Simulation summary

## AgCoZr2 (P4/mmm, #123)
r2SCAN meta-GGA results
mean atomic volume: 18 Å³/atom

## AgNO3 (R3c, #161)
r2SCAN meta-GGA results
energy offset between the first and second valence bands: 0.00 eV

## VZn2N3 (Cmc2_1, #36)
r²SCAN+SOC results
intrinsic Seebeck coefficient at 900 K: -150 μV/K

## PaInBa2O6 (Fm-3m, #225)
r2SCAN meta-GGA results
remark: has imaginary modes
maximum imaginary frequency in the phonon spectrum (given as negative): -116 1/cm
phonon cut-off frequency ν_max: 768 1/cm